Calculated properties

Crystal & Space group & Method & Tc with μ* = 0.10 [K] & Tc with μ* = 0.16 [K] \\
\hline
tetragonal NbW$_6$Mo & #123 & PBEsol + spin-orbit coupling & 0.00 & 0.00 \\
ε-nickel nitride & - & r2SCAN & 0.15 & 0.00 \\